Calculations on Sc2NiPdGa4 (space group Amm2) with r2SCAN meta-GGA yield an average volume per atom of 16 Å^3/atom.
Calculations on Al2Rh2CoCrTi2 (space group No. 115) with r2SCAN meta-GGA yield a formation energy of -0.7 eV per atom.
Calculations on TiVWAl (space group F-43m) with HSE06 hybrid DFT yield a calculated Eg of 0.0 eV.
Calculations on Ga3AgSc4 (space group No. 123) with r2SCAN meta-GGA yield a shear modulus μ of 42.1 GPa, a tensile modulus of 109 GPa, a Poisson's coefficient ν of 0.29, a theoretical density of 5.42 g/cm³, a bulk modulus B of 86.9 GPa and a universal elastic anisotropy (AU) of 2.0.
With r2SCAN shifted to the HSE06 gap+SOC, we obtain for LuTeAt (space group No. 59) a refractive index n (λ → ∞) of 2.63, a high-frequency dielectric constant ε∞ of 6.91, an index of refraction n for 589 nm light of 3.03, a birefringence in the long-wavelength limit of 0.182, an optical birefringence at 589 nm of 0.413 and a lowest photon energy with direct absorption coefficient α_dir ≥ 1 μm⁻¹ of 2.30 eV.
With r2SCAN meta-GGA, we obtain for W3Ta (space group No. 8) a DOS at the Fermi level of 0.33 per eV per atom.
Calculations on ordered Cd0.8Hg0.2S (space group No. 119) with HSE06 hybrid DFT yield a calculated Eg of 1.7 eV.
Calculations on CaGeBr4 (space group C2/m) (on the lattice of CaGeCl4) with RS-DDH yield a calculated Eg of 3.6 eV.
Calculations on SnHfCuO5 (space group No. 19) with r2SCAN+rVV10 yield an average volume per atom of 12 Å^3/atom.
With r2SCAN meta-GGA, we obtain for Zn3MgCa3 (space group No. 11) an optical reflectivity R at 450 nm of 65 %, an optical reflectivity R at 550 nm of 72 %, an optical reflectivity R at 633 nm of 74 % and an optical reflectivity R at 650 nm of 74 %.
With evGW0, we obtain for MgS (space group F-43m) (on the r2SCAN structure) a calculated Eg of 5.8 eV.
Calculations on Ti8PdSi2Bi4 (space group No. 121) with r2SCAN meta-GGA yield an electric field gradient Vzz at Ti of -1.91 ×10²¹ V/m², a Ti quadrupolar asymmetry parameter ηQ of 0.88, a size of the Ti NMR quadrupolar coupling CQ of 11.4 MHz, a highest NQR transition frequency for Ti of 2.24 MHz, an electric field gradient Vzz at Pd of -0.15 ×10²¹ V/m² and a Pd quadrupolar asymmetry parameter ηQ of 0.00.
With r2SCAN meta-GGA, we obtain for Fe4Pt3Ni (space group C2/m) a M_tot per cell of 56.98 μB and a largest on-site spin moment of 3.251 μB.
Calculations on ordered Mg0.2Zn0.8Pt (space group No. 123) with r2SCAN meta-GGA yield a L* value of 81, an a* value of 0.00, a CIE 1976 b* coordinate of 5 and a metric chroma C*ab of 5.
With HSE06 hybrid DFT, we obtain for a (110)-oriented InAgSiSe4 surface (space group No. 82) (terminated by half a layer of Se, with Se and AgSi beneath, from the bulk band edges) a conduction band minimum below the vacuum level of 4.9 eV.
With r2SCAN meta-GGA, we obtain for CoCuTe4 (space group No. 12) a 3d orbital population per Cu atom (occupied states) of 9.7, an occupied Cu 3d band center relative to the Fermi level of -3.27 eV, a 3d orbital population per Co atom (occupied states) of 8.0, an occupied Co 3d band center relative to the Fermi level of -1.77 eV, a 5s orbital population per Te atom (occupied states) of 1.9 and an occupied Te 5s band center relative to the Fermi level of -11.65 eV.
Calculations on Pd4SrO8 (space group No. 166) (at 600 K) with r2SCAN meta-GGA yield a phonon frequency at which cumulative κ_lat reaches 50% of the total of 87 cm⁻¹ and a phonon frequency at which cumulative κ_lat reaches 90% of the total of 272 cm⁻¹.
With GGA-PBEsol, we obtain for AuPtCa2 (space group No. 38) a formation energy of -0.8 eV per atom.
With r2SCAN meta-GGA, we obtain for HgMg2F6 (space group No. 162) a lattice thermal conductivity along the a axis at room temperature from the Boltzmann transport equation with r2SCAN of 4.86 W/(m K), a r2SCAN lattice thermal conductivity κL in the b direction at room temperature from the phonon Boltzmann equation of 4.86 W/(m K), a c-axis phonon thermal conductivity κph at room temperature (Boltzmann transport equation, r²SCAN meta-GGA) of 3.80 W/(m K), a cutoff MFP giving half of the total lattice thermal conductivity at room temperature by the BTE with the r2SCAN meta-GGA of 18.1 nm, an average lattice thermal conductivity κL at room temperature without isotope scattering (Boltzmann transport equation, r2SCAN) of 4.52 W/(m K) and a proportion of heat-carrying phonon scattering due to four-phonon interactions in an r2SCAN BTE calculation at room temperature of 9.0 %.
Calculations on LiH3O2 (space group No. 12) (-0.75% biaxial strain in the (001) plane) with r2SCAN+D3(BJ) yield a calculated lowest direct bandgap of 5.896 eV.
With r2SCAN+rVV10, we obtain for UIn2TlTe4 (space group No. 10) a total DOS at the Fermi energy calculated with SOC of 0.59 per eV per atom.
With r2SCAN+rVV10, we obtain for UNiRbSe3 (space group No. 63) a formation energy of -1.3 eV per atom.
Calculations on Ca2HgF6 (space group Immm) (-1.2% biaxial strain in the (001) plane) with r2SCAN meta-GGA yield an average volume per atom of 14 Å^3/atom.
With r2SCAN meta-GGA, we obtain for a (201)-oriented PbRaF6 surface (space group No. 67) a surface formation energy of 0.3 J/m2.